CaCuO3Sr (space group C2/m) by r2SCAN+U => largest local spin moment inside an integration sphere 0.54 μB
CuF5Rb2 (space group P4/mmm) by r2SCAN => largest local spin moment inside an integration sphere 1.15 μB
FeGa2Hf (space group Pnma) by r2SCAN => largest local spin moment inside an integration sphere 2.43 μB, energy by which the best altermagnetic configuration is favored over the best non-altermagnetic one -8.2 meV per magnetic atom
RbMgPuTe3 (space group P21/m) by r2SCAN+rVV10 => largest local spin moment inside an integration sphere 4.95 μB